First-principles data

Sc8CoAu2 (space group C2/m) was studied in r2SCAN meta-GGA, where its bulk modulus B0 equals 76 GPa.

Within PET-OMat-S (machine-learned potential), WAu4 (space group I4/m) is found to have a bulk modulus B0 of 162 GPa.

the Sr-Pd compound SrPd (space group Cmcm) was studied in r2SCAN meta-GGA, where its bulk modulus B0 equals 43 GPa.

Within PET-OMat-S (machine-learned potential), RbNaAsH (space group P3m1) is found to have a bulk modulus B0 of 14 GPa.

K3Ta3O6(BO3)2 (space group P-62m) was studied in r2SCAN meta-GGA, where its bulk modulus B0 equals 166 GPa.

Within r2SCAN+rVV10, Zr6ON2 (space group Pnnm) is found to have a bulk modulus B0 of 167 GPa.

Within r2SCAN meta-GGA, Ti3Ir2Pt (space group Cmmm) is found to have a bulk modulus B0 of 233 GPa.

Within r2SCAN meta-GGA, the silver aluminum tin sulfide AgAlSnS4 (space group Imma) is found to have a bulk modulus B0 of 79 GPa.

Within r2SCAN meta-GGA, the yttrium iron silicide YFe2Si2 (space group I4/mmm) is found to have a bulk modulus B0 of 130 GPa.

the bismuth magnesium telluride Bi2Mg8Te5 (space group C2) was studied in r2SCAN+rVV10, where its bulk modulus B0 equals 36 GPa.

the hafnium oxide Hf3O (space group R-3c) was studied in r2SCAN+rVV10, where its bulk modulus B0 equals 162 GPa.

Within HSE06 hybrid DFT, KRbAsOF5 (space group Imm2) is found to have a bulk modulus B0 of 19 GPa.